Calculated properties

| crystal | space group | method | remark | result |
|---|---|---|---|---|
| monoclinic GeSi2O6 | C2 | rigid-ion Morse (force field) | - | unit cell volume (18 atoms) 247.4 Å³ |
| orthorhombic YCoNi | Imma | DFT-r2SCAN | - | unit cell volume (12 atoms) 184.0 Å³ |
| cubic Sc6B2TlSn | Fm-3m | DFT-PBEsol | - | unit cell volume 787.3 Å³; number of formula units Z 4 |
| TaPt2S3Se3 | Cm | rVV10 | - | unit cell volume 381.2 Å³; number of formula units Z 2; volume per atom 21.18 Å³ |
| B35 CoSn | - | DFT-PBEsol | - | unit cell volume 98.34 Å³; number of atoms in the cell 6 |
| Sn2Ge2SSe3 | I4/mmm | DFT-r2SCAN | - | unit cell volume 386.0 Å³; number of formula units Z 2 |
| Re2O7 | P212121 | DFT-PBE | it relaxed far from the starting structure | unit cell volume (72 atoms) 1233 Å³ |
| Cs5Ca10Br2Cl2F21 | C2 | DFT-PBEsol | - | unit cell volume 2920 Å³; number of formula units Z 4 |
| hexagonal ordered Al0.25In0.75 | P63/mmc | vdW-DF-C09 | - | unit cell volume (8 atoms) 194.2 Å³ |
| tetragonal DyNb2Al4 | I4/mmm | DFT-r2SCAN | - | unit cell volume 259.6 Å³; number of formula units Z 2 |
| monoclinic NbTe3 | P21/m | rev-vdW-DF2 | - | unit cell volume (Z = 2) 217.8 Å³ |
| hexagonal TlTaSe2 | P-6m2 | DFT-r2SCAN | - | unit cell volume (4 atoms) 100.3 Å³ |
| rock-salt YSe | Fm-3m | DFT-PBEsol | - | unit cell volume (8 atoms) 184.2 Å³ |
| orthorhombic Cu3Zn2Al | Cmmm | DFT-PBEsol | - | unit cell volume (Z = 2) 149.6 Å³ |
| brucite (Mg(OH)2) | - | HSE06+D3 | - | unit cell volume 38.60 Å³; number of formula units Z 1 |
| rhombohedral CdLaLuSiO6 | R3 | DFT-r2SCAN | - | unit cell volume (hexagonal axes) 358.0 Å³; number of formula units Z 3; volume per atom 11.93 Å³ |